Calculated properties

According to MS2, MnP-type IrSi (Pnma) has a magnetic moment of 0.00 μB per formula unit.
According to PBE+U, HgFeO2 (#70) has a magnetic moment of 0.00 μB per formula unit.
At the r2SCAN meta-GGA level, NaNH2 (P4222) shows a magnetic moment of 0.00 μB per formula unit.
At the r²SCAN+U level, Sr7Cu8FeO16 (#42) (remark: the magnetic order is undecided) shows a magnetic moment of 4.00 μB per formula unit.